{"compound": "Co-Pt-Ni compound CoPt₂Ni₅", "space_group": "Cmmm, orthorhombic", "method": "PET-OMat-S (machine-learned potential)", "unit-cell volume [Å³]": 193.8, "number of formula units Z": 2}
{"compound": "Sc-Pd-Zn-Ga compound ScPdZnGa", "space_group": "F4̄3m, cubic", "method": "DFT-r2SCAN", "unit-cell volume [Å³]": 251.4, "number of atoms in the cell": 16}